| Formula | Space group | Case | Method | Remark | Result |
|---|---|---|---|---|---|
| Heusler TiRu2Si | - | p-type carriers | HSE06+SOC | - | maximum PF/τ at room temperature 5.5 ×10¹⁰ W/(m K² s); maximum PF/τ at 600 K 16 ×10¹⁰ W/(m K² s); maximum PF/τ at 900 K 30 ×10¹⁰ W/(m K² s) |
| tetragonal AgYSe2 | P-421m, No. 113 | electron transport | HSE06+SOC | - | maximum S²σ/τ at room temperature for abs(S) ≥ 100 μV/K 2.5 ×10¹⁰ W/(m K² s); maximum S²σ/τ at 600 K for abs(S) ≥ 100 μV/K 29 ×10¹⁰ W/(m K² s) |
| monoclinic Ag2BaSiTe3S | Cm, No. 8 | p-type carriers | r2SCAN+SOC | The undoped crystal's own electrons and holes change the coefficient by 10 μV/K or more up to 10¹⁸ per cm³ at 900 K, and the second set's often at heavier doping and lower temperature too. Those values hang on the gap, and on giving electrons and holes the same relaxation time. r2SCAN usually makes a gap too narrow. HSE06 gives these bands a gap of 1.28 eV | maximum S²σ/τ at room temperature for abs(S) ≥ 100 μV/K 2.7 ×10¹⁰ W/(m K² s); maximum S²σ/τ at 600 K for abs(S) ≥ 100 μV/K 7.8 ×10¹⁰ W/(m K² s); maximum S²σ/τ at 900 K for abs(S) ≥ 100 μV/K 23 ×10¹⁰ W/(m K² s) |
| tetragonal ZnCaSrN2 | I4mm, No. 107 | electron transport | r2SCAN+SOC | The undoped crystal's own electrons and holes change the coefficient by 10 μV/K or more up to 10¹⁸ per cm³ at 900 K, and the second set's often at heavier doping and lower temperature too. Those values hang on the gap, and on giving electrons and holes the same relaxation time. r2SCAN usually makes a gap too narrow. HSE06 gives these bands a gap of 1.68 eV | maximum PF/τ at room temperature 24 ×10¹⁰ W/(m K² s); maximum PF/τ at 600 K 61 ×10¹⁰ W/(m K² s); maximum PF/τ at 900 K 90 ×10¹⁰ W/(m K² s) |
| rhombohedral TiGa2MgO6 | R3, No. 146 | p-type carriers | HSE06+SOC | - | maximum PF/τ at room temperature 21 ×10¹⁰ W/(m K² s); maximum PF/τ at 600 K 40 ×10¹⁰ W/(m K² s); maximum PF/τ at 900 K 44 ×10¹⁰ W/(m K² s) |
| monoclinic ordered SnTe0.25S0.75 | Pm, No. 6 | electron transport | r2SCAN+SOC | The undoped crystal's own electrons and holes change the coefficient by 10 μV/K or more up to 10¹⁸ per cm³ at 600 K and up to 10¹⁹ at 900 K, and the second set's often at heavier doping and lower temperature too. Those values hang on the gap, and on giving electrons and holes the same relaxation time. r2SCAN usually makes a gap too narrow. HSE06 gives these bands a gap of 0.66 eV | maximum PF/τ at room temperature 12 ×10¹⁰ W/(m K² s); maximum PF/τ at 600 K 41 ×10¹⁰ W/(m K² s); maximum PF/τ at 900 K 76 ×10¹⁰ W/(m K² s) |
| SnO(SO4) | C2/c | electrons | HSE06+SOC | - | maximum PF/τ at room temperature 3.3 ×10¹⁰ W/(m K² s); maximum PF/τ at 600 K 9.0 ×10¹⁰ W/(m K² s); maximum PF/τ at 900 K 16 ×10¹⁰ W/(m K² s) |
| monoclinic Na3AlH2P2O9 | C2/m, No. 12 | electron transport | r2SCAN+SOC | - | maximum PF/τ at room temperature 3.0 ×10¹⁰ W/(m K² s); maximum PF/τ at 600 K 8.4 ×10¹⁰ W/(m K² s); maximum PF/τ at 900 K 15 ×10¹⁰ W/(m K² s) |
| paraelectric Al2BaO4 | - | electron transport | r2SCAN+SOC | - | maximum PF/τ at room temperature 2.8 ×10¹⁰ W/(m K² s); maximum PF/τ at 600 K 8.1 ×10¹⁰ W/(m K² s); maximum PF/τ at 900 K 14 ×10¹⁰ W/(m K² s) |
| cubic SmNaCs2Cl6 | Fm-3m, No. 225 | p-type carriers | DFT-HSE06 | - | maximum PF/τ at room temperature 28 ×10¹⁰ W/(m K² s); maximum PF/τ at 600 K 43 ×10¹⁰ W/(m K² s); maximum PF/τ at 900 K 51 ×10¹⁰ W/(m K² s) |
| zinc-blende CdSe | F-43m | holes | r2SCAN+SOC | The undoped crystal's own electrons and holes change the coefficient by 10 μV/K or more up to 10¹⁸ per cm³ at 900 K, and the second set's often at heavier doping and lower temperature too. Those values hang on the gap, and on giving electrons and holes the same relaxation time. r2SCAN usually makes a gap too narrow. HSE06 gives these bands a gap of 1.39 eV | maximum S²σ/τ at room temperature for abs(S) ≥ 100 μV/K 6.6 ×10¹⁰ W/(m K² s); maximum S²σ/τ at 600 K for abs(S) ≥ 100 μV/K 26 ×10¹⁰ W/(m K² s) |
| monoclinic ScCuAs2O7 | C2, No. 5 | p-type carriers | HSE06+SOC | - | maximum PF/τ at room temperature 13 ×10¹⁰ W/(m K² s); maximum PF/τ at 600 K 14 ×10¹⁰ W/(m K² s); maximum PF/τ at 900 K 12 ×10¹⁰ W/(m K² s) |